Calculated properties

Sc3CBi (Pm-3m) was studied in r2SCAN, where its ΔHf equals -0.77 eV/atom.
Ga2IrRu (P4/mmm) was studied in GAM, where its ΔHf equals -0.71 eV/atom.